We ran DFT (r2SCAN) on CuGeSc (P-6m2, hexagonal) and found that its shear modulus is 76 GPa and its Young's modulus is 186 GPa. We ran DFT (r2SCAN) on CdPbRb₂ (Cmcm, orthorhombic) and found that its magnetic moment is 0.00 μB/atom. We ran revTPSS on AlCHfN (R3m, rhombohedral) (remark: doubtful: it includes the strain energy of another functional's geometry) and found that its formation energy is -0.95 eV/atom. We ran DFT (PBE) on CsI₂Rb(11-20) surface (R-3m, rhombohedral) (film thickness 5.4 Å) and found that its surface ionization energy is 5.41 eV.